Simulation summary

r2SCAN+rVV10 predicts that the (103) surface of MoSi2-type Ti2Pd (I4/mmm) has an E_vac − E_F of 4.28 eV.
LDA gives a sheet of NbWS4 (Cm) (2 layers) an E_vac − E_F of 6.21 eV.
PBEsol predicts that the (11-20) surface of Pb2CGe (R3m) (6.1 Å film) (remark: doubtful: the cells may differ in a second way, such as a distortion that only some of them made, so their differences needn't come from the stated change) has an E_vac − E_F of 3.38 eV.
r2SCAN predicts that the (0001) surface plane of Lu2AcCu3Si3 (P-6m2) has an E_vac − E_F of 2.22 eV.
r2SCAN gives the (112) surface plane of TaVSi (P4/nmm) an E_vac − E_F of 4.36 eV.
LDA predicts that the (100) surface of LaRhGe3 (I4mm) (6.6 Å film) has an E_vac − E_F of 4.20 eV.
PBE gives the (001) surface plane of ThNi2 (I4/mmm) (non-spin-polarized) an E_vac − E_F of 2.84 eV.
LDA predicts that the (001) surface plane of Zr3CN2 (Immm) (t_film = 9.9 Å) has an E_vac − E_F of 2.55 eV.
PBEsol gives the (101) surface plane of CoNiSi4 (P4/mmm) (t_film = 9.2 Å) an E_vac − E_F of 5.07 eV.
SCAN gives a (110) film of Mg2Si (about 11 Å thick, with Be for the outermost Mg) an E_vac − E_F of 5.00 eV.
r2SCAN gives the (111) surface plane of Pt2PdGa (P4/mmm) an E_vac − E_F of 4.96 eV.
PBE predicts that the (100) surface plane of L10 PdCd has an E_vac − E_F of 4.03 eV.
PBE predicts that the (110) surface plane of B2 cobalt aluminide (Pm-3m) (t_film = 4.0 Å) has an E_vac − E_F of 4.72 eV.
r2SCAN predicts that the (11-20) surface of AuMo6S8 (R-3) has an E_vac − E_F of 5.42 eV.
PBE+SOC gives the (110) surface of YScAs2 (P4/mmm) (8.4 Å film) an E_vac − E_F of 3.88 eV.
r2SCAN gives a sheet of FeI2 (two layers, parallel, I over a deeper I) an E_vac − E_F of 4.99 eV.